Simulation summary

formula, space group, case, theory, Seebeck coefficient α for a doping density of 1e+18/cm³ at 900 K [μV K⁻¹], Seebeck coefficient α for a doping density of 1e+19/cm³ at 900 K [μV K⁻¹], Seebeck coefficient α for a doping density of 1e+20/cm³ at 900 K [μV K⁻¹]
SrGa2P4O14, P-1, electrons in the conduction band, HSE06 + SOC, -548, -351, -167